[r2SCAN+rVV10] Al2LaBa2P4 (C2/m): quadrupole coupling size (La) = 75.0 MHz, highest NQR line (La) = 16.1 MHz, field gradient Vzz (Al) = -1.63 ×10²¹ V/m², field gradient's asymmetry (Al) = 0.17, quadrupole coupling size (Al) = 5.77 MHz, highest NQR line (Al) = 1.72 MHz
[phonons at Γ and the response to a field (r2SCAN)] SnBaGeSbAs (P42), temperature: 300, bands: hse06, carriers: electrons, doping: 19: static permittivity, as AMSET was given it = 23.7, polar phonon's effective energy = 12 meV
[r2SCAN] Ir3FeZr8 (C222): electrons per atom (filled shells, Zr 4d) = 3.0, band centre from the Fermi level (filled shells, Zr 4d) = -1.93 eV, electrons per atom (filled shells, Fe 3d) = 6.8, band centre from the Fermi level (filled shells, Fe 3d) = -1.89 eV, electrons per atom (filled shells, Ir 5d) = 7.9, band centre from the Fermi level (filled shells, Ir 5d) = -3.48 eV
[r2SCAN+rVV10] TiCa3Sr3S8 (R-3m): rms displacement along one axis at 0 K (Sr) = 0.042 Å, rms displacement along one axis at 0 K (Ca) = 0.051 Å, rms displacement along one axis at 0 K (Ti) = 0.048 Å, rms displacement along one axis at 0 K (S) = 0.052 Å
[r2SCAN] AlFe3C (R-3m): shear modulus = 82 GPa
[r2SCAN+rVV10] orthorhombic BaCl2: field gradient Vzz (Ba) = -5.61 ×10²¹ V/m², field gradient's asymmetry (Ba) = 0.84, quadrupole coupling size (Ba) = 32.0 MHz, highest NQR line (Ba) = 17.8 MHz
[r2SCAN] La2Rh3IrSi4 (P-4m2): width of hyperbolic range = 0.00 eV, mean interband ε2 from 800 to 2500 nm = 37
[r2SCAN] Zn2GeSiAs4 (I-4): elastic constant (C11) = 116 GPa, elastic constant (C12) = 50.6 GPa, elastic constant (C13) = 52.9 GPa, elastic constant (C33) = 114 GPa, elastic constant (C44) = 60.0 GPa, elastic constant (C66) = 58.2 GPa
[optB86b-vdW] Pd3NbMg2 (P4/mmm), (100) biaxial strain, ε = +2%: volume = 16.2 Å³/atom
[r2SCAN+U] K2Fe(SO4)2·6H2O (P21/c): electrons per atom (filled shells, K 3p) = 6.0, band centre from the valence band top (filled shells, K 3p) = -12.98 eV, electrons per atom (filled shells, Fe 3d) = 6.2, band centre from the valence band top (filled shells, Fe 3d) = -3.06 eV, electrons per atom (filled shells, H 1s) = 0.4, band centre from the valence band top (filled shells, H 1s) = -8.83 eV
[r2SCAN] HfGa3 contact to 6H-SiC (000-1): interface energy = 1.65 J/m²
[r2SCAN+rVV10] Sr4AuSb2 (R-3m), 121Sb Mössbauer spectrum: isomer shift against InSb (Sb) = 1.27 mm/s, quadrupole coupling (Sb) = -0.13 mm/s, field gradient Vzz (Sb) = 0.30 ×10²¹ V/m², field gradient's asymmetry (Sb) = 0.00
[PET-OMat-S (machine-learned potential)] Ni3Pt4Co2Fe3 (P2/m): bulk modulus = 147 GPa
[r2SCAN] Ni6AlSi (P4/mmm): unscreened plasma energy of free electrons = 2.91 eV, least unscreened plasma energy over polarisations = 2.83 eV, lowest plasmon = 20.01 eV, plasmonic quality −ε1/ε2 at 633 nm = 0.46, sunlight absorbed by an opaque piece = 33 %, daylight through a 10 nm film = 18 %
[r2SCAN+rVV10] HfNa8Sb4 (Fd-3m): vibrational free energy (50 K) = 22 meV/atom, vibrational free energy (100 K) = 16 meV/atom, vibrational free energy (200 K) = -10 meV/atom, vibrational free energy (298 K) = -47 meV/atom, vibrational free energy (600 K) = -205 meV/atom, vibrational free energy (1000 K) = -475 meV/atom
[r2SCAN] BaSbO3 (R-3): hole mass (in the ab plane) = 0.65 m_e, hole mass (along c) = 0.66 m_e
[r2SCAN] Y2N (R-3m): lowest optical phonon at the zone centre (negative if imaginary) = 32.91 cm⁻¹
[vdW-DF2] Sc2Ni2Ge (Immm): density of states within about 0.2 eV of the Fermi level = 0.822 states/eV per atom
[TPSS] hexagonal ZrO, pressurized to 5 GPa: density of states within about 0.2 eV of the Fermi level = 0.037 states/eV per atom
[r2SCAN] Zn3RhMg2 (R-3m): reflectance (450 nm) = 51 %, reflectance (550 nm) = 52 %, reflectance (633 nm) = 57 %, reflectance (650 nm) = 57 %
[r2SCAN] La4AsPTe2 (Pmm2), (001) biaxial strain, ε = -1%: calculated band gap = 0.00 eV
[r2SCAN+rVV10] C4H3Cl2NS (P21/c): field gradient Vzz (N) = -8.19 ×10²¹ V/m², field gradient's asymmetry (N) = 0.02, quadrupole coupling size (N) = 4.05 MHz, highest NQR line (N) = 3.05 MHz, field gradient Vzz (S) = 16.2 ×10²¹ V/m², field gradient's asymmetry (S) = 0.58
[r2SCAN] BaSrAu2Sn (Cm): density of states within about 0.4 eV of the Fermi level = 0.331 states/eV per atom, energy relative to the Imm2 order with 100% unlike pairs = -3.012 meV/atom
[LC-ωPBE] TiSnSi2O7 (C2): calculated smallest direct gap = 7.781 eV